First-principles data

## amorphous Si81Al19 oxide
a learned potential results
mass density: 2.246 g/cm^3
number density of atoms: 67.321 atoms/nm³
average cation CN: 4.014

## Ti2RhPtGe2 (space group P-6m2, #187)
HSE results
volume per atom: 14.8 Å3/atom

## MoW2B6 (space group R-3m, #166)
r²SCAN results
volume per atom: 8.8 Å3/atom

## B2 ErMg
r²SCAN results
ε″ (interband, 0.5 eV): 22
ε″ (interband, 0.75 eV): 18
ε″ (interband, 1 eV): 15
ε″ (interband, 1.25 eV): 20
ε″ (interband, 1.5 eV): 25
ε″ (interband, 2 eV): 17

## SrSn4Te5 (space group I4, #79), temperature: 300
Boltzmann equation in r2SCAN+rVV10 results
average κ_L at 300 K (BTE, r2SCAN): 0.99 W/m-K
lattice thermal conductivity along the least conductive direction at 300 K (BTE, r2SCAN): 0.90 W/m-K
r2SCAN Boltzmann-transport lattice thermal conductivity anisotropy (highest/lowest direction) at 300 K: 1.31
average phonon linewidth-to-frequency ratio at 300 K from the Boltzmann transport equation with r2SCAN: 7.33 %
coherence fraction κ_C/(κ_P + κ_C) at 300 K from r2SCAN BTE calculations: 34.93 %

## monoclinic Cu2SiS3, ε_biax = +3% in the (001) plane
CHGNet 0.3.0 (machine-learned potential) results
E_strained − E_unstrained: 7.072 meV per atom
mean in-plane stress (negative in compression): 2.196 GPa

## Fr2AgAsCl6 (space group Fm-3m, #225), ε_biax = -1.2% in the (001) plane
r²SCAN results
static dielectric constant: 15.0

## K2SrCuCl5 (space group Cmc21, #36)
r2SCAN+rVV10 shifted to the HSE06 gap results
energy at which direct absorption first reaches 1 per micrometre: 4.18 eV
calculated absorption threshold measured from the band-gap energy: 0.13 eV
energy at which direct absorption first reaches 10 per micrometre: 5.87 eV
direct absorption coefficient at 589 nm: 0.00 per μm
ideal solar cell efficiency for a 0.5 μm thick absorber with direct absorption only: 0.0 %

## CdIn2Se4 (space group I-42m, #121)
r2SCAN and r2SCAN+rVV10 results
largest linear electro-optic coefficient: 4.69 pm/V
maximum n³r: 83.1 pm/V
largest n³r divided by the dielectric constant along the field: 8.07 pm/V

## K2SiO3 (space group P21/c, #14)
vdW-DF3-opt2 results
lattice constant a: 6.251 angstrom
cell parameter along the b axis: 12.725 angstrom
c-axis length: 15.693 angstrom
lattice angle β: 107.38 degrees

## SrYb2O4 (space group Pnma, #62)
r²SCAN results
second-order elastic constant C11: 191 GPa
second-order elastic constant C12: 73.8 GPa
second-order elastic constant C13: 75.2 GPa
second-order elastic constant C22: 293 GPa
second-order elastic constant C23: 86.6 GPa
second-order elastic constant C33: 241 GPa

## RbBe2UCl8 (space group R-3)
r2SCAN+U results
volume per atom: 26.3 Å3/atom

## Na2ZrSe2 (space group P-3m1, #164)
r2SCAN+rVV10 results
total magnetic moment per atom: 0.00 μ_B/atom

## Ba2ZnAs2(110) covered by CuSe2(010)
r2SCAN+rVV10 with HSE06 band edges results
remark: this method failed a lab check: a barrier's change between two metals on one substrate
E_c − E_F at the interface: 1.01 eV
E_F − E_v at the interface: 0.106 eV

## Fe3Cu3C2 (space group R32)
GGA-PBEsol results
density of electronic states g(E) within roughly 0.2 eV on either side of the Fermi level: 0.724 states/eV per atom
degree of spin polarisation around E_F: -29.90 %
largest local magnetic moment (spin contribution): 1.296 μ_B

## NiCuZn4 (space group C2/m, #12)
r²SCAN results
wavelength at the reflectance minimum: 560 nm
reflectance R(λ_dip): 48 %